cubic WSI (#216) by r2SCAN, of the electrons alone -> n 2.858, birefringence 0.000
Li2CaGeO4 (Pmn21) by r2SCAN, of the electrons alone, at long wavelengths -> n 1.735, birefringence 0.021